r2SCAN+rVV10 run on Sr3Cu2Cd2Sb4 [P-3m1] finished: electric field gradient V_zz at Cu = 7.02 ×10²¹ V/m², asymmetry parameter of the electric field gradient at Cu = 0.00, magnitude of the Cu quadrupole coupling constant = 37.3 MHz, frequency of the uppermost Cu NQR line = 18.7 MHz, electric field gradient V_zz at Cd = 2.97 ×10²¹ V/m², asymmetry parameter of the electric field gradient at Cd = 0.00
r2SCAN+rVV10 run on monoclinic C14H42CdN4O16 [#5] finished: elastic stiffness constant C44 = 6.7 GPa, elastic stiffness constant C55 = 5.1 GPa, elastic stiffness constant C66 = 13.0 GPa, elastic stiffness constant C15 = -5.2 GPa, elastic stiffness constant C25 = -3.5 GPa, elastic stiffness constant C35 = -1.2 GPa
r2SCAN run on orthorhombic TiCu2 [#63] finished: shear modulus = 54.2 GPa, Young's modulus = 145 GPa, Poisson's ratio ν = 0.34, theoretical density = 7.39 g/cm³, bulk modulus under hydrostatic loading = 151 GPa, universal anisotropy index (5G_V/G_R + K_V/K_R − 6) = 1.5
the study of adsorption in HSE06+D4 (starting from r2SCAN's structures) run on trigonal Ti3C2N [#164], (01-12) slab finished: HSE06-D4 E_ad of H = -0.26 eV
r2SCAN run on monoclinic Ni8SbAs2 [#12] finished: ε_1 at 633 nm = -3.6, imaginary dielectric function ε_2(633 nm) = 20
r2SCAN + spin-orbit coupling run on pyrochlore Ca2Nb2O7, electron carriers finished: thermoelectric power (TEP) at 600 K with doping of 1e+18 per cubic centimetre = -629 μV K⁻¹, thermoelectric power (TEP) at 600 K with doping of 1e+19 per cubic centimetre = -432 μV K⁻¹, thermoelectric power (TEP) at 600 K with doping of 1e+20 per cubic centimetre = -245 μV K⁻¹, thermoelectric power (TEP) at 600 K with doping of 1e+21 per cubic centimetre = -114 μV K⁻¹
r2SCAN run on Hf4InGeC2 [P-6m2] finished: calculated E_g = 0.00 eV
HSE06 run on orthorhombic Rb5O2F [#63] finished: calculated E_g = 1.40 eV